Computed values

Crystal; Space group; System; Theory; Result
Sc₄IrNi₂Zn; R3̄m; -1% uniaxial strain parallel to [11̄00]; PBEsol+DMFT; "largest paramagnetic-state d-shell local moment at long times 0.089 Bohr magnetons; maximum equal-time d-shell moment 1.016 Bohr magnetons; m*/m_band 1.141"
pyrochlore Y₂Mo₂O₇; -; +0.8% uniaxial strain parallel to [001]; PBEsol+DMFT; "largest paramagnetic-state d-shell local moment at long times 1.685 Bohr magnetons; maximum equal-time d-shell moment 2.153 Bohr magnetons; m*/m_band 4.282"
Pb2FeBiO6; Fm-3m; on the lattice of Ba2FeBiO6; PBEsol+DMFT; "largest paramagnetic-state d-shell local moment at long times 3.298 Bohr magnetons; maximum equal-time d-shell moment 3.512 Bohr magnetons"
Gd2CoAl4Si2; I4/mmm; -; PBEsol+DMFT; "largest paramagnetic-state d-shell local moment at long times 0.062 Bohr magnetons; maximum equal-time d-shell moment 1.291 Bohr magnetons; m*/m_band 1.048"